DFT results

1. HfIrSn (P-62m): r²SCAN heat of formation -0.75 eV atom⁻¹